{"formula": "Au4GaBi", "sg": "C2/m", "xc": "DFT-r2SCAN", "plasma frequency [eV]": 4.00, "rms Fermi velocity [×10⁵ m/s]": 6.52, "resistivity times mean free path [×10⁻¹⁶ Ω m²]": 21.5, "lowest plasma frequency [eV]": 3.42, "highest plasma frequency [eV]": 4.61, "resistivity times mean free path along best axis [×10⁻¹⁶ Ω m²]": 16.9}
{"formula": "WPt5Cu2", "sg": "I4/mmm", "xc": "DFT-r2SCAN", "plasma frequency [eV]": 4.15, "rms Fermi velocity [×10⁵ m/s]": 3.13, "resistivity times mean free path [×10⁻¹⁶ Ω m²]": 10.4, "lowest plasma frequency [eV]": 4.02, "highest plasma frequency [eV]": 4.22, "resistivity times mean free path along best axis [×10⁻¹⁶ Ω m²]": 9.45}